Computed values

According to r²SCAN, GaAgTl2F6 (Fm-3m) has a unit cell volume of 636.4 Å³, a number of atoms in the cell of 40 and a volume per atom of 15.91 Å³. At the HSE level, KRb2CsI4 (Cmmm) shows a unit cell volume of 831.8 Å³, a number of formula units Z of 2 and a volume per atom of 51.99 Å³. According to GGA-PBEsol, Ga2AlAsP4 (Amm2) has a unit cell volume (16 atoms) of 330.7 Å³. According to r2SCAN+rVV10, Pb4SF6 (R-3m) has a unit cell volume (hexagonal axes, 33 atoms) of 618.8 Å³ and a volume per atom of 18.75 Å³. According to r2SCAN+rVV10, gallium germanium telluride (GaGeTe) (C2/m) has a unit cell volume (Z = 4) of 332.1 Å³. According to GGA-PBEsol, δ-molybdenum mononitride (P6_3mc) has a unit cell volume of 157.6 Å³, a number of formula units Z of 8 and a volume per atom of 9.847 Å³. According to r²SCAN, LiAlSe2 (Pna21) has a unit cell volume (Z = 4) of 372.5 Å³. According to MEAM (force field), NiMn5Co6Fe4 (Fmmm) has a unit cell volume of 738.3 Å³ and a number of formula units Z of 4.